Calculated properties

We ran r2SCAN meta-GGA on SrPbHg2F8 (I-4m2, #119) and found that its distance to the convex hull is 5 meV atom⁻¹, its cohesive energy E_c is 3.55 eV per atom, its theoretical density is 7.62 g cm⁻³ and its spin-orbit-corrected formation energy per atom is -2.462 eV per atom.
When Ca2Cu3ZnSi4 (P-4m2, #115) is calculated with r2SCAN meta-GGA, the wavelength of the dip in reflectivity is 710 nm and the R_min at the reflectivity dip is 42 %.
We ran r2SCAN + spin-orbit coupling on MgSb4Se7 (C2/m, #12) (remark: The undoped crystal's own electrons and holes change the coefficient by 10 μV/K or more up to 10¹⁸ per cm³ at 600 K and up to 10¹⁹ at 900 K, and the second set's often at heavier doping and lower temperature too. Those values, of which some even have their sign reversed, hang on the gap, and on giving electrons and holes the same relaxation time. r2SCAN usually makes a gap too narrow. HSE06 gives these bands a gap of 0.57 eV) and found that its Seebeck coefficient S of the undoped material in its most conductive direction at 300 K is -282 μV/K, its Seebeck coefficient S of the undoped material in its most conductive direction at 600 K is -177 μV/K, its Seebeck coefficient S of the undoped material in its most conductive direction at 900 K is -137 μV/K, its zero-doping Seebeck coefficient at 300 K in the second most conductive principal direction is -429 μV/K, its zero-doping Seebeck coefficient at 600 K in the second most conductive principal direction is -261 μV/K and its zero-doping Seebeck coefficient at 900 K in the second most conductive principal direction is -174 μV/K.
We ran r2SCAN+SOC on a Sb dopant on an As site in Ta4AuC2As (P-6m2, #187) (substituted fraction x = 1/4) and found that its energy of substitution is 1.81 eV.
When interstitial H in SrMoO4 (P21/c) is calculated with r2SCAN with HSE06 band edges, the zero-phonon line (ZPL) for hole capture at q = 0 is 4.30 eV, the reorganisation energy λ for hole capture by a centre of charge 0 is 1.36 eV, the mean energy of the phonons coupled to hole capture by a centre of charge 0 is 61 meV, the classical NMP hole-capture barrier (initial charge state 0) is 1.57 eV, the vertical emission energy for radiative hole capture by the 0 state is 2.93 eV and the luminescence band width at 300 K for capture of a hole by the defect with charge 0 is 0.75 eV.
We ran time-dependent r2SCAN on Re6RuOs (P-6m2) and found that its energy loss at the strongest EEL peak by time-dependent density functional theory is 29.0 eV.
We ran HSE06 hybrid DFT on ZrNbTe3 (C2/m, #12) and found that its calculated E_g (with SOC) is 0.00 eV.
When Sr2O5I(001) surface (C2, #5) (16.9 Å thick film) is calculated with r2SCAN meta-GGA, the work function φ is 3.53 eV.